Within N12, Ti2MoC2Si (P63mc) is found to have a unit cell volume (12 atoms) of 136.7 Å³.
Within DFT (PBEsol), Rb3AgTe (P63/m) is found to have a conventional cell volume of 424.9 Å³, a number of formula units Z of 2 and a volume per atom of 42.49 Å³.
Within PET-MAD-S 1.6 (machine-learned potential), tetragonal Zr₂N (P4₂/mnm) is found to have a conventional cell volume (Z = 2) of 96.90 Å³ and a volume per atom of 16.15 Å³.
Within r2SCAN meta-GGA, orthorhombic FeRh₅ (Cmmm) is found to have a volume of the unit cell (Z = 2) of 162.5 Å³.
Within SOGGA11, rhombohedral Sc₆TeO₁₂ (R3̄) is found to have a unit cell volume (hexagonal axes, Z = 3) of 668.6 Å³ and a volume per atom of 11.73 Å³.
tetragonal NaAuC₂ (P4/mmm) was studied in HSE06 hybrid DFT, where its conventional cell volume equals 74.98 Å³ and its number of formula units Z equals 1.
ErAlTeO6 (P-31c) was studied in r2SCAN meta-GGA, where its volume of the unit cell (Z = 2) equals 209.5 Å³ and its volume per atom equals 11.64 Å³.
cubic ZrRuH₃ (Pm3̄m) was studied in r2SCAN+rVV10, where its volume of the conventional unit cell equals 43.50 Å³ and its number of atoms in the cell equals 5.
Within r2SCAN+U, triclinic BaCrP₂O₇ (P1̄) is found to have a unit cell volume (Z = 2) of 290.6 Å³.
Within r2SCAN+rVV10, orthorhombic Ho₂TeSe₂ (Fddd) is found to have a conventional cell volume of 2399 Å³ and a number of formula units Z of 16.
hexagonal SrHo₂Te₃ (P6₃/mmc) was studied in r2SCAN meta-GGA, where its unit cell volume (12 atoms) equals 376.3 Å³.
Within r2SCAN meta-GGA, tetragonal TiTaMo₂ (P4mm) is found to have a unit cell volume (4 atoms) of 65.37 Å³ and a volume per atom of 16.34 Å³.
Within DFT (PBEsol), hexagonal barium metagermanate (P6₃mc) is found to have a unit-cell volume of 141.0 Å³ and a number of atoms in the cell of 10.
rhombohedral copper dioxide (R3̄m) was studied in rev-vdW-DF2, where its volume of the conventional unit cell (hexagonal axes, Z = 3) equals 89.56 Å³.
Within DFT (PBEsol), orthorhombic Au₃In (Cmmm) is found to have a unit-cell volume of 147.7 Å³ and a number of atoms in the cell of 8.
Within DFT (PBEsol), orthorhombic InBAsSb (Pmm2) is found to have a conventional cell volume of 90.25 Å³, a number of formula units Z of 1 and a volume per atom of 22.56 Å³.
Within PBE+D3, monoclinic YCd₄O(BO₃)₃ (Cm) is found to have a unit cell volume (Z = 2) of 433.8 Å³.
orthorhombic barium dihydride was studied in r2SCAN meta-GGA, where its unit cell volume (12 atoms) equals 222.4 Å³.
Within optB86b-vdW, monoclinic monoamminelithium chloride (P2₁) is found to have a unit cell volume (Z = 2) of 141.0 Å³.
Within r2SCAN meta-GGA, orthorhombic MgPdAl (Imma) is found to have a unit-cell volume (12 atoms) of 197.9 Å³.
Within rev-vdW-DF2, monoclinic SnTeSe (P2₁/m) is found to have a unit-cell volume (Z = 2) of 180.8 Å³.
β-osmium tetraphosphide was studied in r2SCAN+rVV10, where its volume of the unit cell equals 233.6 Å³ and its number of atoms in the cell equals 15.
Within r2SCAN meta-GGA, tetragonal PbSi₄C₅ (I4̄) is found to have a unit cell volume (20 atoms) of 231.1 Å³.
Within r2SCAN meta-GGA, Fr2CaZn3F12 (R-3m) is found to have a volume of the unit cell (hexagonal axes, Z = 3) of 885.1 Å³.
orthorhombic YIrGe (Pnma) was studied in r2SCAN+rVV10, where its conventional cell volume (Z = 4) equals 221.8 Å³.
tetragonal La₄Hf₃ (I4/mmm) was studied in MS0, where its unit-cell volume (14 atoms) equals 403.1 Å³.
Within r2SCAN+rVV10, trigonal AlSiCN (P3m1) is found to have a cell volume (Z = 1) of 41.32 Å³ and a volume per atom of 10.33 Å³.
Within r2SCAN meta-GGA, tetragonal Sr₂MgPd₄Al₃ (P4̄m2) is found to have a unit-cell volume of 205.3 Å³ and a number of atoms in the cell of 10.
Within rev-vdW-DF2, cubic AuPbBi (F4̄3m) is found to have a unit cell volume of 356.4 Å³, a number of atoms in the cell of 12 and a volume per atom of 29.70 Å³.
Within DFT (PBEsol), Cs2Sr2PBi (P4mm) is found to have a unit cell volume (6 atoms) of 255.9 Å³ and a volume per atom of 42.65 Å³.
Within DFT (PBEsol), hexagonal Ti₂Ta₅Ga₃C₄ (P6₃/mmc) is found to have a volume of the unit cell (Z = 2) of 374.1 Å³.
tetragonal CaPbTe₂ (P4/mmm) was studied in TPSS, where its unit cell volume equals 135.6 Å³, its number of formula units Z equals 1 and its volume per atom equals 33.90 Å³.